{"formula": "BaSi2S5", "sg": "I-42d, tetragonal", "xc": "r²SCAN", "density ρ [g/cm³]": 2.90, "decomposition energy (negative if stable) [meV/atom]": -28, "E_coh [eV per atom]": 4.55}
{"formula": "NbVB4", "sg": "Immm, orthorhombic", "xc": "r²SCAN", "density ρ [g/cm³]": 6.01, "decomposition energy (negative if stable) [meV/atom]": 33, "E_coh [eV per atom]": 6.71, "density of states at the Fermi energy [per eV per atom]": 0.29}
{"formula": "KCu3O2", "sg": "R-3m, rhombohedral", "xc": "r²SCAN", "density ρ [g/cm³]": 4.40, "decomposition energy (negative if stable) [meV/atom]": 108, "E_coh [eV per atom]": 3.73}
{"formula": "alpha-MoB2", "sg": "P6/mmm", "xc": "r²SCAN", "density ρ [g/cm³]": 7.45, "decomposition energy (negative if stable) [meV/atom]": 178, "E_coh [eV per atom]": 6.28, "density of states at the Fermi energy [per eV per atom]": 0.49, "experiment": "density 7780 kg/m³ (AlB2 type), cohesive energy 6.55 eV per atom (hexagonal, atomization energy from thermochemical data at 298 K)"}
{"formula": "Zn2GeO4", "sg": "Pbam, orthorhombic", "xc": "r²SCAN", "density ρ [g/cm³]": 6.20, "decomposition energy (negative if stable) [meV/atom]": 79, "E_coh [eV per atom]": 4.26, "experiment": "Zn2GeO4 (R-3): density 4.823 g/cm³"}
{"formula": "Mg(IO3)2", "sg": "P21, monoclinic", "xc": "PBE", "density ρ [g/cm³]": 4.33, "decomposition energy (negative if stable) [meV/atom]": -133, "E_coh [eV per atom]": 3.44}
{"formula": "Mg4AlSbTe4", "sg": "R3m, rhombohedral", "xc": "r²SCAN", "density ρ [g/cm³]": 3.82, "decomposition energy (negative if stable) [meV/atom]": 29, "E_coh [eV per atom]": 3.08}
{"formula": "MnNbSbO6", "sg": "P42nm, tetragonal", "xc": "r²SCAN+U", "density ρ [g/cm³]": 5.70}